First-principles data

According to hybrid DFT (HSE06), the (In_{Si} + Siᵢ) complex in diamond cubic Si (space group #227) has a (0/+1) charge transition level above the VBM of 1.13 eV and a (0/+1) charge transition level below the CBM of 0.01 eV. According to r²SCAN with HSE06 band edges, Cl_{O} in delafossite CuGaO₂ (space group #166) has a (0/+1) charge transition level above the VBM of 2.38 eV and a (0/+1) charge transition level below the CBM of 0.07 eV. At the DD-RSH-CAM level, V_{Se} in Cu₂Al₂TeSe₃ (space group #5) (4c position, (x, y, z) = (0.25, 0.26, 0.75)) (remark: further charges may be stable) shows a (0/+2) charge transition level above the VBM of 0.75 eV, a (0/+2) charge transition level below the CBM of 1.95 eV, a (-1/0) charge transition level above the VBM of 1.66 eV, a (-1/0) charge transition level below the CBM of 1.04 eV, a (-2/-1) charge transition level above the VBM of 2.22 eV and a (-2/-1) charge transition level below the CBM of 0.48 eV. According to r²SCAN+rVV10 with HSE06 band edges, F_{Se} in La₃ZnGaSe₇ (space group #173) (6c position, (x, y, z) = (0.09, 0.57, 0.73)) has a (-1/+1) charge transition level above the VBM of 1.52 eV and a (-1/+1) charge transition level below the CBM of 0.93 eV. At the hybrid DFT (HSE06) level, Sb_{Al} in a-Al₂O₃ (⟨…⟩ over sites) (remark: this method failed its lab check; a learned potential made the glass) shows a (+1/+2) charge transition level above the VBM of 2.52 eV, a (+1/+2) charge transition level below the CBM of 2.95 eV, a (0/+1) charge transition level above the VBM of 1.74 eV, a (0/+1) charge transition level below the CBM of 3.72 eV, a (-1/0) charge transition level above the VBM of 4.95 eV and a (-1/0) charge transition level below the CBM of 0.51 eV. According to hybrid DFT (HSE06), the (Al_{In} + Ga_{In}) complex in bixbyite In₂O₃ (space group #206) has a (0/+1) charge transition level above the VBM of 0.66 eV and a (0/+1) charge transition level below the CBM of 1.94 eV. According to hybrid DFT (HSE06), V_{Si} in Cu₂BeSiSe₄ (space group #121) (remark: further charges may be stable) has a (-2/-1) charge transition level above the VBM of 0.70 eV, a (-2/-1) charge transition level below the CBM of 1.00 eV, a (-3/-2) charge transition level above the VBM of 1.24 eV, a (-3/-2) charge transition level below the CBM of 0.46 eV, a (-4/-3) charge transition level above the VBM of 1.60 eV and a (-4/-3) charge transition level below the CBM of 0.11 eV. At the r²SCAN with HSE06 band edges level, Mn_{Zr} in Ba₂ZrTiO₆ (space group #225) (remark: further charges may be stable) shows a (-2/-1) charge transition level above the VBM of 2.34 eV and a (-2/-1) charge transition level below the CBM of 1.53 eV.